Calculations on a Sn vacancy (V_Sn) in 2H-tin(IV) sulfide (space group P3̄m1) (under the most favorable growth conditions for the defect) with r²SCAN+rVV10 with HSE06 band edges (remark: further charges may be stable) yield an E_f(q = +4, EF = E_VBM) of -1.36 eV, an E_f(q = +3, EF = E_VBM) of -0.01 eV, an E_f(q = +2, EF = E_VBM) of 0.44 eV, an E_f(q = +1, EF = E_VBM) of 1.44 eV, an E_f(q = 0, EF = E_VBM) of 2.36 eV and an E_f(q = -1, EF = E_VBM) of 4.80 eV.